Computed values

[r²SCAN] Ti6Ga3Al in P21/m: saturation magnetization = 0.011 T, spin polarization ratio at the Fermi level = 38 %
[r²SCAN] Ni₃Rh₂Pt₃ in #71: saturation magnetization = 0.62 T, spin polarization ratio at the Fermi level = -51 %
[r2SCAN+rVV10] Cs₂AgPuCl₆ in #225: saturation magnetization = 0.19 T
[r²SCAN] HfZrPt in #69: saturation magnetization = 0.025 T, spin polarization ratio at the Fermi level = -8 %
[r²SCAN] Zr₂Co₁₂P₇ in #174: saturation magnetization = 0.36 T, spin polarization ratio at the Fermi level = 31 %
[r²SCAN] LaY₃Co in #12: saturation magnetization = 0.057 T, spin polarization ratio at the Fermi level = 3 %
[r2SCAN+U] CsNiOs₂O₈ in #2: saturation magnetization = 0.056 T, spin polarization ratio at the Fermi level = 100 %
[r²SCAN] Cu₃GeO₄ in #31: saturation magnetization = 0.13 T, spin polarization ratio at the Fermi level = -100 %
[r²SCAN] RhPd₄Ag in #70: saturation magnetization = 0.33 T, spin polarization ratio at the Fermi level = -53 %
[r²SCAN] MnFeIr₂ in #123: saturation magnetization = 0.14 T, spin polarization ratio at the Fermi level = -37 %
[r²SCAN] Cr₂CoIr in #123: saturation magnetization = 0.24 T, spin polarization ratio at the Fermi level = -29 %
[r²SCAN] WFeIr₂ in #139: saturation magnetization = 0.57 T, spin polarization ratio at the Fermi level = -18 %
[r2SCAN+U] Ruddlesden-Popper Sr₄Fe₃O₁₀: saturation magnetization = 0.68 T, spin polarization ratio at the Fermi level = 100 %
[r²SCAN] FeTi5N6 in C2/m: saturation magnetization = 0.42 T, spin polarization ratio at the Fermi level = -1 %
[r²SCAN] CrNi9Si2 in P4/mmm: saturation magnetization = 0.18 T, spin polarization ratio at the Fermi level = 45 %
[r2SCAN+U+rVV10] KTiCl₄ in #15: saturation magnetization = 0.061 T